First-principles data

| Compound | Space group | Functional | Result |
|---|---|---|---|
| Ti3SnB | Pm-3m | GGA-PBE | volume of the unit cell 80.55 Å³; number of formula units Z 1; volume per atom 16.11 Å³ |
| TaO2Cl2 | P2/c | r²SCAN+rVV10 | unit cell volume 369.8 Å³; number of formula units Z 4; volume per atom 18.49 Å³ |